DFT results

Ba3InRu2O9 [P63/mmc], 99Ru nuclear gamma resonance (NGR) spectrum; r2SCAN; ruthenium isomer shift referenced to metallic ruthenium -0.11 mm/s; Ru Mössbauer quadrupole coupling constant e²qQ -0.71 mm/s; electric field gradient Vzz at Ru -9.15 ×10²¹ V/m²; asymmetry parameter of the electric field gradient at Ru 0.00
VMoRuPt [Pmmm], 99Ru nuclear gamma resonance (NGR) spectrum; r2SCAN; ruthenium isomer shift referenced to metallic ruthenium -0.02 mm/s; Ru Mössbauer quadrupole coupling constant e²qQ 0.18 mm/s; electric field gradient Vzz at Ru 2.30 ×10²¹ V/m²; asymmetry parameter of the electric field gradient at Ru 0.82
AgRuCl6 [R-3], 99Ru nuclear gamma resonance (NGR) spectrum; r2SCAN; ruthenium isomer shift referenced to metallic ruthenium -0.25 mm/s; Ru Mössbauer quadrupole coupling constant e²qQ 0.11 mm/s; electric field gradient Vzz at Ru 1.41 ×10²¹ V/m²; asymmetry parameter of the electric field gradient at Ru 0.04
Zr3Ru2IrGa3 [P-62m], 99Ru nuclear gamma resonance (NGR) spectrum; r2SCAN; ruthenium isomer shift referenced to metallic ruthenium 0.01 mm/s; Ru Mössbauer quadrupole coupling constant e²qQ 0.79 mm/s; electric field gradient Vzz at Ru 10.2 ×10²¹ V/m²; asymmetry parameter of the electric field gradient at Ru 0.00
Ru2GaP [P4/mmm], 99Ru nuclear gamma resonance (NGR) spectrum; r2SCAN; ruthenium isomer shift referenced to metallic ruthenium -0.59 mm/s; Ru Mössbauer quadrupole coupling constant e²qQ 0.10 mm/s; electric field gradient Vzz at Ru 1.29 ×10²¹ V/m²; asymmetry parameter of the electric field gradient at Ru 0.00
BaLa2RuO7 [P21/c], 99Ru nuclear gamma resonance (NGR) spectrum; r2SCAN; ruthenium isomer shift referenced to metallic ruthenium 0.29 mm/s; asymmetry parameter of the electric field gradient at Ru 0.32
RuGe [Pm-3m], 99Ru nuclear gamma resonance (NGR) spectrum; r2SCAN; ruthenium isomer shift referenced to metallic ruthenium -0.65 mm/s; Ru Mössbauer quadrupole coupling constant e²qQ 0.00 mm/s
CrCoRuGa [F-43m], 99Ru Mössbauer spectrum; r2SCAN; ruthenium isomer shift referenced to metallic ruthenium -0.21 mm/s; Ru Mössbauer quadrupole coupling constant e²qQ -0.08 mm/s; electric field gradient Vzz at Ru -1.06 ×10²¹ V/m²; asymmetry parameter of the electric field gradient at Ru 0.00
Fr2NaRuF6 [Fm-3m], 99Ru nuclear gamma resonance (NGR) spectrum; r2SCAN; ruthenium isomer shift referenced to metallic ruthenium -0.78 mm/s; Ru Mössbauer quadrupole coupling constant e²qQ -1.82 mm/s; electric field gradient Vzz at Ru -23.5 ×10²¹ V/m²; asymmetry parameter of the electric field gradient at Ru 0.00
Mg2RuIn [Imm2], 99Ru nuclear gamma resonance (NGR) spectrum; r2SCAN; ruthenium isomer shift referenced to metallic ruthenium -0.65 mm/s; Ru Mössbauer quadrupole coupling constant e²qQ 0.36 mm/s; electric field gradient Vzz at Ru 4.65 ×10²¹ V/m²; asymmetry parameter of the electric field gradient at Ru 0.12
CaLa3Ru [Pmmm], 99Ru nuclear gamma resonance (NGR) spectrum; r2SCAN; ruthenium isomer shift referenced to metallic ruthenium 0.38 mm/s; Ru Mössbauer quadrupole coupling constant e²qQ -0.05 mm/s; electric field gradient Vzz at Ru -0.66 ×10²¹ V/m²; asymmetry parameter of the electric field gradient at Ru 0.78
Tm3Ru4Ge13 [Pm-3n], 99Ru nuclear gamma resonance (NGR) spectrum; r2SCAN; ruthenium isomer shift referenced to metallic ruthenium -0.34 mm/s; Ru Mössbauer quadrupole coupling constant e²qQ 0.15 mm/s; electric field gradient Vzz at Ru 1.94 ×10²¹ V/m²; asymmetry parameter of the electric field gradient at Ru 0.00
TiFeRuGa [I-4m2], 99Ru nuclear gamma resonance (NGR) spectrum; r2SCAN; ruthenium isomer shift referenced to metallic ruthenium -0.25 mm/s; Ru Mössbauer quadrupole coupling constant e²qQ 0.05 mm/s; electric field gradient Vzz at Ru 0.68 ×10²¹ V/m²; asymmetry parameter of the electric field gradient at Ru 0.00
Sc2RuZn [Fm-3m], 99Ru Mössbauer spectrum; r2SCAN; ruthenium isomer shift referenced to metallic ruthenium 0.12 mm/s; Ru Mössbauer quadrupole coupling constant e²qQ 0.00 mm/s
CaMg2Ru [Cmcm], 99Ru Mössbauer spectrum; r2SCAN; ruthenium isomer shift referenced to metallic ruthenium -0.16 mm/s; Ru Mössbauer quadrupole coupling constant e²qQ -0.23 mm/s; electric field gradient Vzz at Ru -2.96 ×10²¹ V/m²; asymmetry parameter of the electric field gradient at Ru 0.85
ZnRuTaO6 [P42nm], 99Ru nuclear gamma resonance (NGR) spectrum; r2SCAN; ruthenium isomer shift referenced to metallic ruthenium 0.04 mm/s; Ru Mössbauer quadrupole coupling constant e²qQ 0.09 mm/s; electric field gradient Vzz at Ru 1.20 ×10²¹ V/m²; asymmetry parameter of the electric field gradient at Ru 0.73
RuPt2Al3 [P4/mmm], 99Ru nuclear gamma resonance (NGR) spectrum; r2SCAN; ruthenium isomer shift referenced to metallic ruthenium -0.48 mm/s; Ru Mössbauer quadrupole coupling constant e²qQ 0.07 mm/s; electric field gradient Vzz at Ru 0.95 ×10²¹ V/m²; asymmetry parameter of the electric field gradient at Ru 0.00